{"compound": "orthorhombic Sr2RbCsCl6", "space_group": "Cmmm, #65", "method": "PBEsol+D3(BJ)", "remark": "doubtful: the cell and its end members may not have kept one structure", "enthalpy of mixing ΔH_mix from the P4/mbm end members CsSrCl3 and RbSrCl3 [meV per atom]": 1.226}